Calculations on Nb6Mg3O11 (space group P-3m1) with DFT (r2SCAN) yield a bulk modulus B0 of 197 GPa.
Calculations on Pm-3n Nb3Pt(111)/P21/m V2O5(001) with r2SCAN+rVV10 yield a shortest interfacial contact distance of 1.94 Å and an interface dipole of -3.27 eV.
With TASK, we obtain for Sr2Ca2SiGe (space group Imma) a calculated band gap of 1.22 eV.
With DFT-PBEsol, we obtain for GaAlCu2S4 (space group I-4) (1 + 1 superlattice) a calculated band gap of 1.26 eV.
With r2SCAN+U+rVV10, we obtain for MnSn2B2O6 (space group C2/m) (at 300 K) a single-grain lattice thermal conductivity κl (a axis, 100 nm grain) of 3.1 W m-1 K-1, a lattice thermal conductivity κL of an individual 100 nm crystallite along the b axis of 3.2 W m-1 K-1 and a κL ∥ c (within one 100 nm grain) of 1.1 W m-1 K-1.
Calculations on antimonene on In2Se3-up with r2SCAN+rVV10 with HSE06 band edges (remark: unreliable, as it has next to no gap; this method failed a lab check: barrier for holes) yield a hole barrier from In2Se3-up into antimonene of -1.43 eV.
With DFT (r2SCAN), we obtain for SnAl2Zn2 (space group I4/mmm) a hyperbolic spectral bandwidth Δ(ħω) of 0.00 eV and an average interband ε₂ between 800 and 2500 nm of 65.
Calculations on the (011) GaCo2Y6 surface (space group Immm) (top layer half a plane of Ga, then Y) with DFT (r2SCAN) yield an azimuthally averaged tensile surface stress of 1.0 N/m.
Calculations on VHf5Sb2 (space group I4/mcm) with DFT (r2SCAN) yield a small-sphere absorption in water over the 400–700 nm range of 13 μm²/μm³ and a small-sphere absorption in water over the 700–1350 nm range of 4.6 μm²/μm³.
With DFT (r2SCAN), we obtain for TiPb2Si2O8 (space group P4bm) a mean atomic volume of 14.2 Å³ per atom.
With DFT (r2SCAN), we obtain for LiAgTcCl6 (space group P-31c) an energy above hull (E_hull) of 2 meV/atom, a cohesive energy of 3.24 eV atom⁻¹ and a crystal density of 3.51 g/cm^3.
Calculations on IrMn3Sc2 (space group C2/m) with PBEsol+DMFT at 600 K with a fixed double counting, paramagnetic yield a charge gap of the paramagnetic DMFT solution of 0.0 eV, a maximum instantaneous local moment along a single axis (DMFT) of 3.01 Bohr magnetons and a DMFT local moment m_loc on long timescales of 2.48 Bohr magnetons.